Calculated properties

We ran PBEsol on rutile O$_{2}$V (space group No. 136) and found that its cell volume V is 57.75 Å³ and its number of atoms in the cell is 6.
When Al$_{2}$As$_{3}$In (space group No. 44) is calculated with LDA, the cell volume V is 288.7 Å³, the number of formula units Z is 2 and the volume per atom is 24.06 Å³.
When Pd8Cd3Ga (space group P1) is calculated with HSE06, the cell volume V (Z = 1) is 192.1 Å³.
We ran vdW-DF-cx on bcc Fe (space group No. 229) and found that its cell volume V is 21.84 Å³, its number of atoms in the cell is 2 and its volume per atom is 10.92 Å³.
When K$_{2}$PdTe$_{2}$ (space group No. 36) is calculated with r²SCAN, the cell volume V (20 atoms) is 674.9 Å³ and the volume per atom is 33.75 Å³.
When Hg$_{2}$Se$_{5}$Zn$_{3}$ (space group No. 44) is calculated with r2SCAN+rVV10, the cell volume V is 495.8 Å³ and the number of formula units Z is 2.
When ordered Mg$_{1.5}$Hg$_{0.5}$MnTe$_{3}$ (space group No. 156) is calculated with LDA+U (remark: not the ground state), the cell volume V (12 atoms) is 388.0 Å³.
When sulvanite-type Cu$_{3}$Se$_{4}$Ta is calculated with PBE, the cell volume V (8 atoms) is 188.9 Å³ and the volume per atom is 23.61 Å³.
We ran MACE-MPA-0 (machine-learned potential) on Hf$_{2}$O$_{6}$PbSr (space group No. 225) and found that its cell volume V (Z = 4) is 572.0 Å³ and its volume per atom is 14.30 Å³.
We ran SevenNet-0+D3(BJ) (machine-learned potential) on Cd$_{2}$MgS$_{2}$Se$_{2}$Zn (space group No. 6) and found that its cell volume V is 196.8 Å³ and its number of formula units Z is 1.
When Ag$_{3}$Ba$_{2}$LuO$_{6}$ (space group No. 123) is calculated with SevenNet-l3i5 (machine-learned potential), the cell volume V (12 atoms) is 208.7 Å³.
We ran PBE on CsErTe$_{3}$Zn (space group No. 63) and found that its cell volume V is 893.5 Å³ and its number of atoms in the cell is 24.
When Mg$_{2}$NiO$_{4}$ (space group No. 74) is calculated with r2SCAN+U, the cell volume V (28 atoms) is 280.6 Å³ and the volume per atom is 10.02 Å³.
We ran PBEsol on ordered ZnGa$_{0.5}$Al$_{1.5}$O$_{4}$ (space group No. 166) and found that its cell volume V (hexagonal axes, 42 atoms) is 407.9 Å³.
When Ca$_{3}$Ga$_{3}$O$_{14}$SbSi$_{2}$ (space group No. 150) is calculated with PBEsol, the cell volume V (Z = 1) is 283.3 Å³.
We ran r2SCAN+rVV10 on SrMgH4 (space group Cmc21) and found that its cell volume V (24 atoms) is 293.8 Å³.
When GaInN$_{4}$Sc$_{2}$ (space group No. 160) is calculated with PET-OMat-S (machine-learned potential), the cell volume V (hexagonal axes) is 275.3 Å³ and the number of formula units Z is 3.
We ran PET-OMAD-S (machine-learned potential) on InLaS$_{2}$ (space group No. 166) and found that its cell volume V (hexagonal axes, 12 atoms) is 325.5 Å³ and its volume per atom is 27.13 Å³.
When HfPd$_{6}$Sn (space group No. 123) is calculated with r²SCAN, the cell volume V (Z = 1) is 127.3 Å³.
We ran r²SCAN on AlHfNi (space group No. 189) and found that its cell volume V is 138.2 Å³, its number of atoms in the cell is 9 and its volume per atom is 15.36 Å³.
We ran r2SCAN+rVV10 on CuF$_{7}$OSn (space group No. 12) and found that its cell volume V (40 atoms) is 552.4 Å³.
We ran r2SCAN+rVV10 on D019 SnV$_{3}$ (space group No. 194) and found that its cell volume V is 121.7 Å³ and its number of formula units Z is 2.
We ran r2SCAN+U+rVV10 on Br$_{4}$Mn$_{3}$O$_{4}$Sb$_{2}$ (space group No. 64) and found that its cell volume V (52 atoms) is 1180 Å³ and its volume per atom is 22.69 Å³.
When O$_{3}$SnZn (space group No. 167) is calculated with HSE06, the cell volume V (hexagonal axes) is 343.4 Å³ and the number of formula units Z is 6.
We ran r2SCANh on O$_{12}$Ra$_{3}$SrV$_{2}$W$_{2}$ (space group No. 148) and found that its cell volume V (hexagonal axes) is 1679 Å³ and its number of atoms in the cell is 120.
When ordered Hf$_{0.25}$Zr$_{0.25}$Ti$_{0.5}$O$_{2}$ (space group No. 21) is calculated with PET-OMat-S (machine-learned potential), the cell volume V is 313.1 Å³ and the number of atoms in the cell is 24.
When AgAl$_{2}$Cu (space group No. 99) is calculated with MACE-MPA-0 (machine-learned potential), the cell volume V is 61.08 Å³, the number of atoms in the cell is 4 and the volume per atom is 15.27 Å³.
We ran SevenNet-0 (machine-learned potential) on CNTaTi (space group No. 160) and found that its cell volume V (hexagonal axes) is 126.3 Å³ and its number of formula units Z is 3.
When 2H-GeSi is calculated with Tersoff (force field), the cell volume V is 85.09 Å³ and the number of formula units Z is 2.
When AgCuSe (space group P4/nmm) is calculated with PBEsol, the cell volume V is 101.1 Å³ and the number of atoms in the cell is 6.
When NbWAl10 (space group R-3) is calculated with PBEsol, the cell volume V (hexagonal axes) is 560.9 Å³, the number of formula units Z is 3 and the volume per atom is 15.58 Å³.
We ran MACE-MPA-0 (machine-learned potential) on Li2PbGeCl6 (space group R3) and found that its cell volume V (hexagonal axes) is 760.9 Å³ and its number of atoms in the cell is 30.